First-principles data

[r²SCAN] Ba₃V₀.₂Nb₁.₈O₈ (R3̄m, no. 166), random alloy: mean nearest neighbour distances (V–O) = 1.72 Å, mean nearest neighbour distances (Nb–O) = 1.85 Å
[r²SCAN] Ti₀.₈₇₅Ir₀.₁₂₅O₂ (Pbca, no. 61), random alloy: mean nearest neighbour distances (Ti–O) = 1.96 Å, mean nearest neighbour distances (Ir–O) = 1.99 Å
[r2SCAN+rVV10] AgIn₀.₅Ga₀.₅Te₂ (I4̄2d, no. 122), random alloy: mean nearest neighbour distances (In–Te) = 2.80 Å, mean nearest neighbour distances (Ga–Te) = 2.64 Å
[r2SCAN+rVV10] Hf₀.₈₈₉Zr₀.₁₁₁Se₂ (P3̄m1, no. 164), random alloy: mean nearest neighbour distances (Hf–Se) = 2.67 Å, mean nearest neighbour distances (Zr–Se) = 2.69 Å